{"formula": "tetragonal HfZr4Au", "sg": "P4/mmm", "xc": "SevenNet-0 (machine-learned potential)", "remark": "doubtful: it relaxed to a cell whose proportions differ from the given one's by over 8%", "frequency of the highest optical mode at Γ in the computed cell [cm^-1]": 163.7}
{"formula": "orthorhombic ScZrRuCu", "sg": "Imm2", "xc": "PET-OMat-S (machine-learned potential)", "frequency of the highest optical mode at Γ in the computed cell [cm^-1]": 254.7}
{"formula": "orthorhombic Cd2HgSeS2", "sg": "Imm2", "xc": "SevenNet-0+D3(BJ) (machine-learned potential)", "frequency of the highest optical mode at Γ in the computed cell [cm^-1]": 273.4}
{"formula": "Ga4AlAs5", "sg": "I-4", "xc": "r2SCAN", "frequency of the highest optical mode at Γ in the computed cell [cm^-1]": 350.7}
{"formula": "orthorhombic Ta2CoAgCu4", "sg": "Pmm2", "case": "superlattice, 1/1 stacking", "xc": "SevenNet-0 (machine-learned potential)", "frequency of the highest optical mode at Γ in the computed cell [cm^-1]": 232.4}
{"formula": "monoclinic Cs8AsPI2", "sg": "C2/m", "xc": "r2SCAN", "frequency of the highest optical mode at Γ in the computed cell [cm^-1]": 175.0, "excess enthalpy over a mechanical mixture of R-3m Cs4AsI and R-3m Cs4PI [meV per atom]": 0.161}
{"formula": "NaAg3Br3I", "sg": "P4/mmm", "xc": "vdW-DF-cx", "frequency of the highest optical mode at Γ in the computed cell [cm^-1]": 225.2}
{"formula": "tetragonal BaGa2Po4", "sg": "I422", "xc": "r2SCAN", "frequency of the highest optical mode at Γ in the computed cell [cm^-1]": 203.8}
{"formula": "monoclinic Co3IrGe4", "sg": "Pm", "xc": "HSE06", "frequency of the highest optical mode at Γ in the computed cell [cm^-1]": 325.2, "excess enthalpy over a mechanical mixture of Pnma CoGe and Pnma IrGe [meV per atom]": -16.66, "density of electronic states g(E) within roughly 0.4 eV on either side of the Fermi level [states/eV per atom]": 0.233}
{"formula": "NiPdSi4", "sg": "P4/mmm", "xc": "HSE06", "frequency of the highest optical mode at Γ in the computed cell [cm^-1]": 410.9}
{"formula": "monoclinic Te2O2SeS", "sg": "Pm", "xc": "BEEF-vdW", "remark": "doubtful: it relaxed to a cell whose proportions differ from the given one's by over 8%", "frequency of the highest optical mode at Γ in the computed cell [cm^-1]": 609.3}
{"formula": "AuCrS2", "sg": "R-3m", "case": "-2% biaxial strain in the (10-10) plane", "xc": "HSE06", "frequency of the highest optical mode at Γ in the computed cell [cm^-1]": 458.1, "highest spin magnetic moment among all atomic sites [μB]": 2.940, "strain-induced change in total energy [meV per atom]": 11.47, "average in-plane stress (σ_xx + σ_yy)/2 (tensile > 0) [GPa]": -4.800}